First-principles data

Formula & Space group & Method & Remark & Result \\
\hline
As$_4$Ga$_3$In$_3$P$_2$ & P3m1 & HSE06 & - & conventional cell volume (12 atoms) 299.8 Å³ \\
Ba$_3$InO$_9$Ru$_2$ & P$\bar{3}$m1 & r2SCAN & - & conventional cell volume 203.1 Å³; number of formula units Z 1 \\
As$_7$Bi & R3m & r2SCAN+D3(BJ) & doubtful: it relaxed to a cell whose proportions differ from the given one's by over 8% & conventional cell volume (hexagonal axes, Z = 3) 585.6 Å³; volume per atom 24.40 Å³ \\
C$_7$H$_6$BrN$_3$O & P$\bar{1}$ & r2SCAN+rVV10 & - & conventional cell volume 374.8 Å³; number of atoms in the cell 36; volume per atom 10.41 Å³ \\
HfZrGe & P4/nmm & HSEsol & - & conventional cell volume 116.4 Å³; number of formula units Z 2 \\
NdTa$_2$Zr$_3$ & P4/nmm & r2SCAN & - & conventional cell volume 1673 Å³; number of formula units Z 12; volume per atom 23.23 Å³ \\
Fe$_3$Mn$_2$PdPt$_2$ & Pmm2 & HISS & not the ground state & conventional cell volume 119.9 Å³; number of formula units Z 1 \\
Ga$_2$Se$_2$Te & Cc & r2SCAN+rVV10 & - & conventional cell volume 529.6 Å³; number of atoms in the cell 20 \\